Computed values

AgVF7 (Imma)
functional: r2SCAN+U
magnetic moment: 0.00 μB/formula unit

ilmenite-type cobalt titanate
functional: DFT (r2SCAN)
remark: other calculations of this phase find no net moment
magnetic moment: 3.0 μB per formula unit

vanadium borate (R-3, #148)
functional: DFT (PBEsol)
remark: not the ground state
total magnetic moment: 0.00 μB/formula unit

Ag24P23ReS24 (P1, #1)
functional: r2SCANh
total magnetic moment per formula unit: 0.00 Bohr magnetons

iron trihydride (Pm-3m, #221)
functional: DFT (r2SCAN)
total magnetic moment: 0.00 μB per formula unit

AuFeTe2 (P-3m1, #164)
functional: DFT (r2SCAN)
net moment: 0.00 μB/formula unit

FeGeNb (P4/nmm, #129)
functional: DFT (r2SCAN)
net moment per formula unit: 0.00 μB

O4TaTi (P21/c, #14)
functional: DFT (PBEsol)
remark: other calculations of this phase find no net moment
net magnetic moment: 0.88 μB/formula unit